DFT results

When ScAl2B6 (space group P6/mmm) is calculated with r²SCAN, the spectral width of the hyperbolic region is 0.00 eV, the chroma in the L*a*b* color space is 15, the lightness index L* is 65, the a* (redness/greenness) is 11, the minimum principal-axis plasma energy ħω_p,min is 5.64 eV and the principal plasma energy ratio ħω_p,mid/ħω_p,max is 0.87. When TiSb2 (space group I4/mcm) is calculated with r²SCAN, the spectral width of the hyperbolic region is 0.00 eV, the chroma in the L*a*b* color space is 3, the lightness index L* is 79, the a* (redness/greenness) is 3, the b* component in CIE L*a*b* color space is 0.0 and the minimum principal-axis plasma energy ħω_p,min is 1.58 eV. We ran r²SCAN on ScGa (space group Cmcm) and found that its spectral width of the hyperbolic region is 0.00 eV, its chroma in the L*a*b* color space is 8, its lightness index L* is 74, its a* (redness/greenness) is 3, its b* component in CIE L*a*b* color space is 7 and its minimum principal-axis plasma energy ħω_p,min is 2.90 eV. When In6Se7 (space group P21/m) is calculated with r2SCAN+rVV10, the spectral width of the hyperbolic region is 0.00 eV, the chroma in the L*a*b* color space is 3, the lightness index L* is 67, the a* (redness/greenness) is 0.00, the b* component in CIE L*a*b* color space is -3 and the solar absorption efficiency of a flat surface is 64 %. We ran r²SCAN on Pr2SnSb4 (space group Immm) and found that its spectral width of the hyperbolic region is 0.22 eV, its chroma in the L*a*b* color space is 3, its lightness index L* is 75, its a* (redness/greenness) is 3, its b* component in CIE L*a*b* color space is -2 and its minimum principal-axis plasma energy ħω_p,min is 1.61 eV.